DFT results

DFT-r2SCAN gives rutile TiO2 (P42/mnm) a unit cell volume (6 atoms) of 62.70 Å³.

DFT-r2SCAN gives BAsO3 (Cc) a unit cell volume of 277.4 Å³ and a number of formula units Z of 4.

DFT-r2SCAN gives Al5NPAs3 (Cm) a unit cell volume of 385.1 Å³ and a number of formula units Z of 2.

vdW-DF-cx predicts that zirconium tritelluride (P2_1/m) has a unit cell volume of 226.6 Å³, a number of formula units Z of 2 and a volume per atom of 28.33 Å³.

DFT (LDA) predicts that HfAuGa (F-43m) has a unit cell volume (12 atoms) of 232.3 Å³.

DFT-r2SCAN predicts that YGa2N3 (P-3m1) has a unit cell volume (Z = 1) of 66.67 Å³.

DFT (LDA) gives PbSnZn2Te4 (R3m) a unit cell volume (hexagonal axes, Z = 3) of 646.4 Å³.

r²SCAN+U predicts that trimanganese tellurate (R-3) has a unit cell volume (hexagonal axes) of 732.6 Å³, a number of atoms in the cell of 60 and a volume per atom of 12.21 Å³.

r²SCANh gives BiNb3O9 (P21/m) a unit cell volume of 331.8 Å³ and a number of atoms in the cell of 26.

PBE+D3(BJ) predicts that niobium(IV) chloride (C2/m) has a unit cell volume (Z = 4) of 494.1 Å³.

DFT-HSE06 gives zinc telluride (F-43m) a unit cell volume of 232.6 Å³ and a number of formula units Z of 4.

DFT-PBEsol predicts that Nb4InB2P (P-6m2) has a unit cell volume (8 atoms) of 120.3 Å³.

DFT-r2SCAN gives Ca8Mg2Cu (C2/m) a unit cell volume (22 atoms) of 763.8 Å³.

r²SCAN+rVV10 predicts that ScHf2S6 (P-3m1) has a unit cell volume (Z = 1) of 198.5 Å³.

DFT-r2SCAN gives Fe3B2 (P4/mbm) a unit cell volume of 88.40 Å³ and a number of atoms in the cell of 10.

MACE-MPA-0 (machine-learned potential) predicts that bismuth trioxide (P31c) has a unit cell volume (Z = 4) of 341.7 Å³.

PET-OMAD-S (machine-learned potential) gives B2 MgAg (Pm-3m) a unit cell volume of 35.30 Å³ and a number of formula units Z of 1.

MACE-MPA-0 (machine-learned potential) gives NaNbSe2 (P-6m2) a unit cell volume of 84.00 Å³, a number of formula units Z of 1 and a volume per atom of 21.00 Å³.

MACE-MPA-0+D3(BJ) (machine-learned potential) gives beta-InSe (P63/mmc) a unit cell volume of 242.8 Å³ and a number of atoms in the cell of 8.

DFT-PBEsol predicts that titanium orthosilicate (Cmmm) has a unit cell volume (Z = 2) of 109.4 Å³ and a volume per atom of 9.115 Å³.

PET-MAD-S 1.6 (machine-learned potential) predicts that Fr2Ag3Au3S4 (P-1) (remark: doubtful: it relaxed to a cell whose proportions differ from the given one's by over 8%) has a unit cell volume (12 atoms) of 373.3 Å³.

PET-OMat-S+D3(BJ) (machine-learned potential) gives RuNiSi2 (P2_1) a unit cell volume (8 atoms) of 94.87 Å³.

DFT-PBE predicts that ZrSi4C5 (R3m) has a unit cell volume (hexagonal axes, 30 atoms) of 347.9 Å³.

DFT-PBEsol predicts that NbSn2 (I4/mcm) has a unit cell volume (12 atoms) of 262.5 Å³.